First-principles data

In experiments on Hf (hexagonal, P63/mmc), the cohesive energy is 6.44 eV per atom. Calculations on hafnium metal in Fm-3m, cubic with r²SCAN yield a N(E_F) with SOC of 1.35 per eV per atom and an atomisation energy per atom including spin-orbit effects of 5.94 eV/atom.
With r²SCAN, we obtain for Hf4Ir3Zn in I4/mmm a N(E_F) with SOC of 0.43 per eV per atom and an atomisation energy per atom including spin-orbit effects of 6.41 eV/atom.
Calculations on HfTiCu in P4/nmm, tetragonal with r²SCAN yield a N(E_F) with SOC of 0.48 per eV per atom and an atomisation energy per atom including spin-orbit effects of 4.98 eV/atom.
Calculations on Nb5Pd4Au in P4/mmm with r²SCAN yield a N(E_F) with SOC of 0.72 per eV per atom.
With r²SCAN, we obtain for ZrIrPdZn in I-4m2, tetragonal a N(E_F) with SOC of 0.30 per eV per atom.
Calculations on Ta5Cu in Cmmm, orthorhombic with r²SCAN yield a N(E_F) with SOC of 1.04 per eV per atom and an atomisation energy per atom including spin-orbit effects of 6.81 eV/atom.
Calculations on CaLa2Sn9 in P4/mmm, tetragonal with r²SCAN yield a N(E_F) with SOC of 0.58 per eV per atom.
Calculations on HfCo4Ni in F-43m, cubic with r²SCAN yield a N(E_F) with SOC of 1.14 per eV per atom and an atomisation energy per atom including spin-orbit effects of 4.98 eV/atom.
With r²SCAN, we obtain for Ti2SnS4 in C2/m, monoclinic a N(E_F) with SOC of 0.45 per eV per atom.
Calculations on PbGd2O2 in I4/mmm, tetragonal with r²SCAN yield a N(E_F) with SOC of 0.31 per eV per atom.
With r²SCAN, we obtain for Ta2Nb3Al in Cmmm, orthorhombic a N(E_F) with SOC of 1.03 per eV per atom and an atomisation energy per atom including spin-orbit effects of 6.39 eV/atom.
With r²SCAN, we obtain for BaAu3P in Cmcm a N(E_F) with SOC of 0.40 per eV per atom.
Calculations on LaMnOTe2 in C2/m, monoclinic with r²SCAN yield a N(E_F) with SOC of 0.22 per eV per atom.
Calculations on V2CoPt8 in C2/m, monoclinic with r²SCAN yield a N(E_F) with SOC of 0.78 per eV per atom and an atomisation energy per atom including spin-orbit effects of 5.36 eV/atom.
With r²SCAN, we obtain for RhUS3 in Pnma, orthorhombic a N(E_F) with SOC of 0.45 per eV per atom.
Calculations on Sc3NbPt12 in P4/mmm, tetragonal with r²SCAN yield a N(E_F) with SOC of 0.48 per eV per atom and an atomisation energy per atom including spin-orbit effects of 6.01 eV/atom.